Simulation summary

* Au3SnP7 (gold tin phosphide) (No. 11): HSE06 with spin–orbit coupling σ3/τ (undoped, 300 K) 0.00010 ×10¹⁸ per Ω m s, σ3/τ (undoped, 600 K) 0.026 ×10¹⁸ per Ω m s, σ3/τ (undoped, 900 K) 0.23 ×10¹⁸ per Ω m s
* In4P4SZn (No. 160): HSE06 with spin–orbit coupling ratio of a-axis electrical conductivity to relaxation time at 900 K without doping 0.00094 ×10¹⁸ per Ω m s, undoped electrical conductivity over relaxation time along the c axis at 900 K 0.00078 ×10¹⁸ per Ω m s
* Sr5Si3 (strontium silicide) (No. 140): HSE06 with spin–orbit coupling ratio of a-axis electrical conductivity to relaxation time at 300 K without doping 17 ×10¹⁸ per Ω m s, ratio of a-axis electrical conductivity to relaxation time at 600 K without doping 23 ×10¹⁸ per Ω m s, ratio of a-axis electrical conductivity to relaxation time at 900 K without doping 29 ×10¹⁸ per Ω m s, undoped electrical conductivity over relaxation time along the c axis at 300 K 7.5 ×10¹⁸ per Ω m s, undoped electrical conductivity over relaxation time along the c axis at 600 K 8.0 ×10¹⁸ per Ω m s, undoped electrical conductivity over relaxation time along the c axis at 900 K 9.5 ×10¹⁸ per Ω m s
* VP2 (vanadium diphosphide) (No. 12): r2SCAN with spin–orbit coupling (remark: The undoped crystal's own electrons and holes change the coefficient by 10 μV/K or more up to 10²¹ per cm³ at 300 K, up to 10²¹ at 600 K and up to 10²¹ at 900 K, and the second set's often at heavier doping and lower temperature too. Those values, of which some even have their sign reversed, hang on the overlap, and on giving electrons and holes the same relaxation time. r2SCAN can close a real gap. HSE06 gives these bands no gap) σ3/τ (undoped, 300 K) 17 ×10¹⁸ per Ω m s, σ3/τ (undoped, 600 K) 24 ×10¹⁸ per Ω m s, σ3/τ (undoped, 900 K) 33 ×10¹⁸ per Ω m s
* CsAuSe3 (cesium gold selenide) (No. 15): r2SCAN with spin–orbit coupling (remark: The undoped crystal's own electrons and holes change the coefficient by 10 μV/K or more up to 10¹⁸ per cm³ at 900 K, and the second set's often at heavier doping and lower temperature too. Those values hang on the gap, and on giving electrons and holes the same relaxation time. r2SCAN usually makes a gap too narrow. HSE06 gives these bands a gap of 1.71 eV) undoped electrical conductivity over relaxation time along the best-conducting direction at 600 K 3.9e-05 ×10¹⁸ per Ω m s, undoped electrical conductivity over relaxation time along the best-conducting direction at 900 K 0.0043 ×10¹⁸ per Ω m s, undoped σ/τ along the second-best conducting axis at 600 K 2.8e-05 ×10¹⁸ per Ω m s, undoped σ/τ along the second-best conducting axis at 900 K 0.0028 ×10¹⁸ per Ω m s, σ3/τ (undoped, 600 K) 1.7e-05 ×10¹⁸ per Ω m s, σ3/τ (undoped, 900 K) 0.0019 ×10¹⁸ per Ω m s
* In2Te3 (indium(III) telluride) (No. 44): r2SCAN with spin–orbit coupling (remark: The undoped crystal's own electrons and holes change the coefficient by 10 μV/K or more up to 10¹⁸ per cm³ at 600 K and up to 10¹⁹ at 900 K, and the second set's often at heavier doping and lower temperature too. Those values, of which some even have their sign reversed, hang on the gap, and on giving electrons and holes the same relaxation time. r2SCAN usually makes a gap too narrow. HSE06 gives these bands a gap of 0.86 eV) ratio of a-axis electrical conductivity to relaxation time at 300 K without doping 4.3e-05 ×10¹⁸ per Ω m s, ratio of a-axis electrical conductivity to relaxation time at 600 K without doping 0.028 ×10¹⁸ per Ω m s, ratio of a-axis electrical conductivity to relaxation time at 900 K without doping 0.35 ×10¹⁸ per Ω m s, b-axis electrical conductivity per relaxation time σ/τ of the undoped material at 300 K 2.1e-05 ×10¹⁸ per Ω m s, b-axis electrical conductivity per relaxation time σ/τ of the undoped material at 600 K 0.012 ×10¹⁸ per Ω m s, b-axis electrical conductivity per relaxation time σ/τ of the undoped material at 900 K 0.13 ×10¹⁸ per Ω m s
* CaZn2As2 (calcium zinc arsenide) (No. 164): HSE06 with spin–orbit coupling 600 K conductivity-to-relaxation-time ratio (undoped) 6.5e-05 ×10¹⁸ per Ω m s, 900 K conductivity-to-relaxation-time ratio (undoped) 0.0062 ×10¹⁸ per Ω m s
* CuIn3P2Te2 (P-4m2): HSE06 with spin–orbit coupling ratio of a-axis electrical conductivity to relaxation time at 600 K without doping 0.0036 ×10¹⁸ per Ω m s, ratio of a-axis electrical conductivity to relaxation time at 900 K without doping 0.063 ×10¹⁸ per Ω m s, undoped electrical conductivity over relaxation time along the c axis at 600 K 0.0032 ×10¹⁸ per Ω m s, undoped electrical conductivity over relaxation time along the c axis at 900 K 0.054 ×10¹⁸ per Ω m s
* paraelectric antimony sulfoiodide: r2SCAN with spin–orbit coupling 900 K conductivity-to-relaxation-time ratio (undoped) 0.00053 ×10¹⁸ per Ω m s
* BaMgSnSb2 (barium magnesium tin antimonide) (No. 36): HSE06 with spin–orbit coupling 300 K conductivity-to-relaxation-time ratio (undoped) 41 ×10¹⁸ per Ω m s, 600 K conductivity-to-relaxation-time ratio (undoped) 42 ×10¹⁸ per Ω m s, 900 K conductivity-to-relaxation-time ratio (undoped) 44 ×10¹⁸ per Ω m s
* Zn2Si2As3P (C2): HSE06 with spin–orbit coupling 900 K conductivity-to-relaxation-time ratio (undoped) 0.00014 ×10¹⁸ per Ω m s
* Ag2VO2(PO4) (silver vanadium phosphorus oxide) (No. 12): r2SCAN with spin–orbit coupling (remark: The holes are so heavy that they may hop rather than move in bands, which the calculation assumes) 900 K conductivity-to-relaxation-time ratio (undoped) 6e-05 ×10¹⁸ per Ω m s
* CaMg2P2 (calcium magnesium phosphide) (No. 164): r2SCAN with spin–orbit coupling 900 K conductivity-to-relaxation-time ratio (undoped) 0.00020 ×10¹⁸ per Ω m s
* Heusler Ru2SnTi: HSE06 with spin–orbit coupling 600 K conductivity-to-relaxation-time ratio (undoped) 0.041 ×10¹⁸ per Ω m s, 900 K conductivity-to-relaxation-time ratio (undoped) 0.59 ×10¹⁸ per Ω m s
* KPt2Se3 (R-3m): r2SCAN with spin–orbit coupling (remark: The undoped crystal's own electrons and holes change the coefficient by 10 μV/K or more up to 10¹⁹ per cm³ at 900 K, and the second set's often at heavier doping and lower temperature too. Those values, of which some even have their sign reversed, hang on the gap, and on giving electrons and holes the same relaxation time. r2SCAN usually makes a gap too narrow. HSE06 gives these bands a gap of 1.44 eV) ratio of a-axis electrical conductivity to relaxation time at 600 K without doping 0.0019 ×10¹⁸ per Ω m s, ratio of a-axis electrical conductivity to relaxation time at 900 K without doping 0.068 ×10¹⁸ per Ω m s, undoped electrical conductivity over relaxation time along the c axis at 600 K 0.0012 ×10¹⁸ per Ω m s, undoped electrical conductivity over relaxation time along the c axis at 900 K 0.038 ×10¹⁸ per Ω m s
* PtSeS (P3m1): HSE06 with spin–orbit coupling ratio of a-axis electrical conductivity to relaxation time at 300 K without doping 2.9e-05 ×10¹⁸ per Ω m s, ratio of a-axis electrical conductivity to relaxation time at 600 K without doping 0.028 ×10¹⁸ per Ω m s, ratio of a-axis electrical conductivity to relaxation time at 900 K without doping 0.40 ×10¹⁸ per Ω m s, undoped electrical conductivity over relaxation time along the c axis at 300 K 4.8e-05 ×10¹⁸ per Ω m s, undoped electrical conductivity over relaxation time along the c axis at 600 K 0.040 ×10¹⁸ per Ω m s, undoped electrical conductivity over relaxation time along the c axis at 900 K 0.51 ×10¹⁸ per Ω m s
* BiGaO2S (No. 99): r2SCAN with spin–orbit coupling ratio of a-axis electrical conductivity to relaxation time at 900 K without doping 0.00023 ×10¹⁸ per Ω m s, undoped electrical conductivity over relaxation time along the c axis at 900 K 0.00013 ×10¹⁸ per Ω m s
* Ti2FeNiSb2 (R3m): r2SCAN with spin–orbit coupling (remark: The undoped crystal's own electrons and holes change the coefficient by 10 μV/K or more up to 10¹⁹ per cm³ at 900 K, and the second set's often at heavier doping and lower temperature too. Those values hang on the gap, and on giving electrons and holes the same relaxation time. HSE06 gives these bands a gap of 1.50 eV) ratio of a-axis electrical conductivity to relaxation time at 600 K without doping 0.00055 ×10¹⁸ per Ω m s, ratio of a-axis electrical conductivity to relaxation time at 900 K without doping 0.031 ×10¹⁸ per Ω m s, undoped electrical conductivity over relaxation time along the c axis at 600 K 0.00059 ×10¹⁸ per Ω m s, undoped electrical conductivity over relaxation time along the c axis at 900 K 0.032 ×10¹⁸ per Ω m s
* LiSrAs (lithium strontium arsenide) (No. 62): HSE06 with spin–orbit coupling 900 K conductivity-to-relaxation-time ratio (undoped) 0.00019 ×10¹⁸ per Ω m s
* CsCl-type rhodium aluminide: HSE06 with spin–orbit coupling 300 K conductivity-to-relaxation-time ratio (undoped) 530 ×10¹⁸ per Ω m s, 600 K conductivity-to-relaxation-time ratio (undoped) 530 ×10¹⁸ per Ω m s, 900 K conductivity-to-relaxation-time ratio (undoped) 530 ×10¹⁸ per Ω m s
* CaBi3O6 (R-3): HSE06 with spin–orbit coupling 300 K conductivity-to-relaxation-time ratio (undoped) 190 ×10¹⁸ per Ω m s, 600 K conductivity-to-relaxation-time ratio (undoped) 190 ×10¹⁸ per Ω m s, 900 K conductivity-to-relaxation-time ratio (undoped) 180 ×10¹⁸ per Ω m s
* Ba3Si4 (barium silicide) (No. 136): HSE06 with spin–orbit coupling 300 K conductivity-to-relaxation-time ratio (undoped) 0.0043 ×10¹⁸ per Ω m s, 600 K conductivity-to-relaxation-time ratio (undoped) 0.28 ×10¹⁸ per Ω m s, 900 K conductivity-to-relaxation-time ratio (undoped) 1.4 ×10¹⁸ per Ω m s
* ZnInGaO4 (indium gallium zinc oxide) (No. 63): r2SCAN with spin–orbit coupling 900 K conductivity-to-relaxation-time ratio (undoped) 0.00058 ×10¹⁸ per Ω m s
* B4CDy2 (No. 71): r2SCAN with spin–orbit coupling (remark: The undoped crystal's own electrons and holes change the coefficient by 10 μV/K or more up to 10²¹ per cm³ at 300 K, up to 10²¹ at 600 K and up to 10²¹ at 900 K, and the second set's often at heavier doping and lower temperature too. Those values, of which some even have their sign reversed, hang on the overlap, and on giving electrons and holes the same relaxation time. r2SCAN can close a real gap) 300 K conductivity-to-relaxation-time ratio (undoped) 400 ×10¹⁸ per Ω m s, 600 K conductivity-to-relaxation-time ratio (undoped) 400 ×10¹⁸ per Ω m s, 900 K conductivity-to-relaxation-time ratio (undoped) 400 ×10¹⁸ per Ω m s
* CaAl2Te4 (calcium aluminum telluride) (No. 125): r2SCAN with spin–orbit coupling 900 K conductivity-to-relaxation-time ratio (undoped) 0.00039 ×10¹⁸ per Ω m s
* SbTeI (antimony telluroiodide) (No. 12): HSE06 with spin–orbit coupling 600 K conductivity-to-relaxation-time ratio (undoped) 0.00029 ×10¹⁸ per Ω m s, 900 K conductivity-to-relaxation-time ratio (undoped) 0.015 ×10¹⁸ per Ω m s
* CaBi4S7 (calcium bismuth sulfide) (No. 8): r2SCAN with spin–orbit coupling (remark: The undoped crystal's own electrons and holes change the coefficient by 10 μV/K or more up to 10¹⁹ per cm³ at 900 K, and the second set's often at heavier doping and lower temperature too. Those values, of which some even have their sign reversed, hang on the gap, and on giving electrons and holes the same relaxation time. r2SCAN usually makes a gap too narrow. HSE06 gives these bands a gap of 1.00 eV) undoped electrical conductivity over relaxation time along the best-conducting direction at 600 K 0.0054 ×10¹⁸ per Ω m s, undoped electrical conductivity over relaxation time along the best-conducting direction at 900 K 0.12 ×10¹⁸ per Ω m s, undoped σ/τ along the second-best conducting axis at 600 K 0.0041 ×10¹⁸ per Ω m s, undoped σ/τ along the second-best conducting axis at 900 K 0.081 ×10¹⁸ per Ω m s, σ3/τ (undoped, 600 K) 0.00079 ×10¹⁸ per Ω m s, σ3/τ (undoped, 900 K) 0.012 ×10¹⁸ per Ω m s
* NbSbSi (No. 129): HSE06 with spin–orbit coupling ratio of a-axis electrical conductivity to relaxation time at 300 K without doping 110 ×10¹⁸ per Ω m s, ratio of a-axis electrical conductivity to relaxation time at 600 K without doping 110 ×10¹⁸ per Ω m s, ratio of a-axis electrical conductivity to relaxation time at 900 K without doping 120 ×10¹⁸ per Ω m s, undoped electrical conductivity over relaxation time along the c axis at 300 K 92 ×10¹⁸ per Ω m s, undoped electrical conductivity over relaxation time along the c axis at 600 K 93 ×10¹⁸ per Ω m s, undoped electrical conductivity over relaxation time along the c axis at 900 K 94 ×10¹⁸ per Ω m s
* YIn3S6 (yttrium indium sulfide) (No. 11): r2SCAN with spin–orbit coupling 900 K conductivity-to-relaxation-time ratio (undoped) 0.00040 ×10¹⁸ per Ω m s
* AsAu2P2 (No. 12): r2SCAN with spin–orbit coupling (remark: The undoped crystal's own electrons and holes change the coefficient by 10 μV/K or more up to 10²⁰ per cm³ at 300 K, up to 10²⁰ at 600 K and up to 10²⁰ at 900 K, and the second set's often at heavier doping and lower temperature too. Those values, of which some even have their sign reversed, hang on the overlap, and on giving electrons and holes the same relaxation time. r2SCAN can close a real gap. HSE06 gives these bands no gap) 300 K conductivity-to-relaxation-time ratio (undoped) 9.9 ×10¹⁸ per Ω m s, 600 K conductivity-to-relaxation-time ratio (undoped) 12 ×10¹⁸ per Ω m s, 900 K conductivity-to-relaxation-time ratio (undoped) 15 ×10¹⁸ per Ω m s
* AgFSeSr (No. 129): r2SCAN with spin–orbit coupling 900 K conductivity-to-relaxation-time ratio (undoped) 0.00068 ×10¹⁸ per Ω m s
* Hf3Ni4Sb4 (I-42m): r2SCAN with spin–orbit coupling (remark: The undoped crystal's own electrons and holes change the coefficient by 10 μV/K or more up to 10¹⁸ per cm³ at 600 K and up to 10¹⁹ at 900 K, and the second set's often at heavier doping and lower temperature too. Those values, of which some even have their sign reversed, hang on the gap, and on giving electrons and holes the same relaxation time. HSE06 gives these bands a gap of 0.84 eV) 600 K conductivity-to-relaxation-time ratio (undoped) 0.0098 ×10¹⁸ per Ω m s, 900 K conductivity-to-relaxation-time ratio (undoped) 0.21 ×10¹⁸ per Ω m s